formula & space group & system & functional & remark & result \\
\hline
Ca$_{2}$Ni$_{4}$GeSi & #164 & - & DFT (r2SCAN) & - & shortest Ni–Si distance 2.34 Å; shortest Ni–Ge distance 2.35 Å; shortest Ca–Ni distance 2.80 Å \\
C26H20B2Cl2N4O4 & P-1 & - & r²SCAN+rVV10 & - & shear modulus 5.4 GPa; modulus of elasticity 14.2 GPa; Poisson's ratio ν 0.33; density ρ 1.54 g/cm³; hydrostatic bulk modulus 12.3 GPa; Ranganathan–Ostoja-Starzewski anisotropy index 5.7 \\
MgZrPd$_{2}$Zn$_{2}$ & #164 & - & DFT (r2SCAN) & - & optical absorption per unit volume of a small spherical particle in water between 400 and 700 nm 19 μm²/μm³; optical absorption per unit volume of a small spherical particle in water between 700 and 1350 nm 5.4 μm²/μm³ \\
Ru2PrB2 & Fddd & - & DFT (r2SCAN) & - & electric field gradient (EFG) V$_{zz}$ at ruthenium nuclei 12.2 ×10²¹ V/m²; asymmetry parameter η of the Ru EFG tensor 0.56; absolute value of eQV_zz/h at the ruthenium nucleus 136 MHz; highest NQR transition frequency for Ru 38.7 MHz; electric field gradient (EFG) V$_{zz}$ at boron nuclei -1.10 ×10²¹ V/m²; asymmetry parameter η of the B EFG tensor 0.73 \\
Sr$_{3}$NpO$_{6}$ & #148 & - & DFT (r2SCAN) & - & magnitude of the Np spin magnetic moment with spin-orbit coupling 0.95 μB \\
HgIn2S4 & Fd-3m & - & DFT (r2SCAN) & - & vibrational contribution to the free energy at 50 K 32 meV atom⁻¹; vibrational contribution to the free energy at 100 K 27 meV atom⁻¹; vibrational contribution to the free energy at 200 K 6 meV atom⁻¹; vibrational contribution to the free energy at 298 K -25 meV atom⁻¹; vibrational contribution to the free energy at 600 K -163 meV atom⁻¹; vibrational contribution to the free energy at 1000 K -405 meV atom⁻¹ \\
TlSbO3 & P-31c & - & r²SCAN+rVV10 & - & electric field gradient (EFG) V$_{zz}$ at thallium nuclei -11.4 ×10²¹ V/m²; asymmetry parameter η of the Tl EFG tensor 0.00; electric field gradient (EFG) V$_{zz}$ at oxygen nuclei -8.93 ×10²¹ V/m²; asymmetry parameter η of the O EFG tensor 0.77; absolute value of eQV_zz/h at the oxygen nucleus 5.53 MHz; highest NQR transition frequency for O 1.52 MHz \\
CuCd2GaSe4 & I-42m & - & r²SCAN+rVV10 and r²SCAN & - & Frohlich constant for electrons 0.218; electron polaron binding energy 5.5 meV; electron polaron effective mass 0.079 m_e; hole Fröhlich coupling constant 0.802; hole-polaron binding energy E$_{b}$ 20 meV; effective LO phonon energy ħω_LO 25 meV \\
AlGaTe$_{2}$ & #123 & superlattice with a 3 + 3 repeat & DFT (PBEsol) & - & ΔH$_{f}$ -0.23 eV per atom \\
Hf$_{3}$Ta$_{2}$N$_{5}$ & #12 & (001) plane strained biaxially by +3.6% & DFT (PBEsol) & - & average DOS within approximately ±0.2 eV of the Fermi level 0.321 states/eV per atom; E(ε) − E(0) 47.07 meV atom⁻¹; average in-plane normal stress (+ tensile, − compressive) 18.39 GPa \\
La3NiGa3Sn2 & P-62m & - & DFT (r2SCAN) & - & 5d orbital population per La atom (occupied states) 2.2; occupied La 5d band center relative to the Fermi level -2.21 eV; 4f orbital population per La atom (occupied states) 0.2; occupied La 4f band center relative to the Fermi level -1.61 eV; 3d orbital population per Ni atom (occupied states) 8.8; occupied Ni 3d band center relative to the Fermi level -1.96 eV \\
CaGaAl$_{2}$ & #62 & - & DFT (r2SCAN) & - & mean atomic volume 21.8 Å³/atom \\
Y$_{2}$RuIr$_{3}$P$_{4}$ & #115 & - & DFT (r2SCAN) & - & stiffness coefficient c$_{11}$ 286 GPa; stiffness coefficient c$_{12}$ 168 GPa; stiffness coefficient c$_{13}$ 137 GPa; stiffness coefficient c$_{33}$ 333 GPa; stiffness coefficient c$_{44}$ 76.7 GPa; stiffness coefficient c$_{66}$ 98.4 GPa \\
CuMg30MnO32 & P4/mmm & - & r²SCAN+U & the magnetic order is undecided & largest atom-resolved magnetic moment 4.18 μB; μ$_{0M}$ 0.08 T; energy of the lowest non-ferromagnetic order relative to the ferromagnetic state -13 meV per magnetic atom \\
Ag2CdTiSSe3 & Amm2 & - & MACE-MPA-0 (machine-learned potential) & - & lowest ω$_{opt}$(Γ) (< 0 if imaginary) 17.55 cm-1 \\
Sr2Co(PO4)2 & P21/c & - & r²SCAN+U & - & net magnetization 0.08 Bohr magnetons per atom \\